Calculated properties

compound, space group, theory, remark, magnetic moment [Bohr magnetons per atom]
WMnAu₄O₆, #2, r2SCAN meta-GGA, -, 0.22
ZrSe3, Cmcm, r²SCAN+rVV10, -, 0.00
KSbP₂O₈, #148, r²SCAN+rVV10, -, 0.00
VMn₂O₄, #36, r2SCAN meta-GGA, -, 0.00
Ra2CoNbO6, I4/mmm, r²SCAN+U, -, 0.00
KLi2F3, P-62m, r²SCAN+rVV10, -, 0.00
Sm2O3, C2/m, r2SCAN meta-GGA, 4f moments left out, 0.00
V3B2O8, C2/m, DFT (PBE), -, 0.38
KGa(CO3)2, R-3, r2SCAN meta-GGA, -, 0.00
RbAsH₂, #38, r2SCAN meta-GGA, -, 0.00
ZnPtBa₂Ge₂, #187, r2SCAN meta-GGA, the magnetic order is undecided, 0.00
InSb, #71, r2SCAN meta-GGA, -, 0.00
CdBi₂O₄, #12, r²SCAN+D4, -, 0.00
Ga₂CaS₄, #82, r2SCAN meta-GGA, -, 0.00
Sb₂OS₂, #14, r²SCAN+D4, -, 0.00
La2AlRhO6, R-3, r2SCAN meta-GGA, -, 0.00
Zn2(NH2)F3, Pc, r²SCAN+rVV10, -, 0.00
GaCoRbF₆, #74, PBE+U, -, 0.00
Co₄Y₄La, #71, DFT (PBEsol), -, 0.00
NbTaO₂Cl₄, #8, r²SCAN+rVV10, -, 0.00
HfAgCsS₃, #63, r²SCAN+rVV10, -, 0.00
SrPd, Cmcm, r2SCAN meta-GGA, -, 0.00
NaC, #142, DFT (PBE), -, 0.00
IrSr₂B, #64, r2SCAN meta-GGA, -, 0.00
Mg₄Rb₂P₃, #164, r2SCAN meta-GGA, -, 0.00
La₂Te₃, #167, r²SCAN+rVV10, -, 0.00
VCrLiS₃, #70, r2SCAN meta-GGA, -, 0.00
CrAsO₃, #62, r²SCAN+rVV10, -, 0.00
PtNi₉Zr₂, #115, r2SCAN meta-GGA, -, 0.24
VAcO₄, #141, r2SCAN meta-GGA, -, 0.00
MoZnO₄, #227, r2SCAN meta-GGA, -, 0.00
KTm2PS2, P-3m1, r2SCAN meta-GGA, 4f moments left out, 0.00